Calculated properties

At the r2SCAN + spin-orbit coupling level, electrons in MgZn2F6 (P-31m) shows a Seebeck coefficient (1e+18 cm⁻³ doping, 900 K) of -548 μV/K, a Seebeck coefficient (1e+19 cm⁻³ doping, 900 K) of -352 μV/K and a Seebeck coefficient (1e+20 cm⁻³ doping, 900 K) of -167 μV/K.